Simulation summary

## Ca₃GeS [Pm3̄m]
MACE-MPA-0 (machine-learned potential) results
unit cell volume: 142.7 Å³
number of atoms in the cell: 5

## V6CoPd [Pm-3]
PBEsol results
unit cell volume: 102.0 Å³
number of formula units Z: 1

## theta-Al₂Cu
vdW-DF-C09 results
unit cell volume: 177.1 Å³
number of atoms in the cell: 12
volume per atom: 14.76 Å³

## YHF₂ [P6₃/mmc]
rev-vdW-DF2 results
unit cell volume (Z = 2): 102.7 Å³
volume per atom: 12.84 Å³

## Ca₂Pt₉B₅ [P6̄m2]
r2SCAN results
unit cell volume (16 atoms): 243.7 Å³

## CdMg₅O₆ [Cm]
PBEsol results
unit cell volume: 301.1 Å³
number of formula units Z: 2

## hcp magnesium [P6₃/mmc]
PBE results
unit cell volume: 45.87 Å³
number of atoms in the cell: 2

## PbAsO₃Cl [R3̄]
HSE06+D3 results
unit cell volume (hexagonal axes, 36 atoms): 592.2 Å³

## TaO2(OCN) [P21]
rev-vdW-DF2 results
unit cell volume (Z = 2): 179.3 Å³

## KCrF₄ [Cmcm]
r²SCAN+U results
unit cell volume (Z = 4): 357.6 Å³
volume per atom: 14.90 Å³

## RbEuSe₂ [R3̄m]
SevenNet-0 (machine-learned potential) results
unit cell volume (hexagonal axes, 12 atoms): 399.6 Å³

## A15 Ta₃Au
PET-MAD-S 1.6 (machine-learned potential) results
unit cell volume (8 atoms): 141.5 Å³

## Pb₂ZrTiO₆ (PZT 50/50) [P4mm]
SevenNet-l3i5 (machine-learned potential) results
unit cell volume (10 atoms): 143.8 Å³

## K2Ir(NH3)Cl5 [Pnma]
r2SCAN results
unit cell volume: 964.8 Å³
number of formula units Z: 4

## Sc₂GaAl₃N₆ [P1̄]
PET-OMAD-S (machine-learned potential) results
unit cell volume (Z = 2): 229.2 Å³

## RbLiS [P4/nmm]
r²SCAN+rVV10 results
unit cell volume (Z = 2): 138.4 Å³
volume per atom: 23.06 Å³